First-principles data

1. KCaI2Br in P1, +3% biaxial strain in the (001) plane, other dimensions held: GW (G0W0 from r2SCAN) computed lowest direct band-gap energy E_dir 6.314 eV